Electrons in Tl4O3 in P21/m was studied in r²SCAN + SOC (remark: The undoped crystal's own electrons and holes change the coefficient by 10 μV/K or more up to 10¹⁸ per cm³ at 900 K, and the second set's often at heavier doping and lower temperature too. Those values hang on the gap, and on giving electrons and holes the same relaxation time. r2SCAN usually makes a gap too narrow. HSE06 gives these bands a gap of 1.19 eV), where its maximum PF/τ at 600 K with a Seebeck coefficient of at least 100 μV/K in magnitude equals 14 ×10¹⁰ W/(m K² s).
cubic LiTiRhPb in F-43m was studied in AM05, where its formation energy from the elements equals -0.39 eV/atom.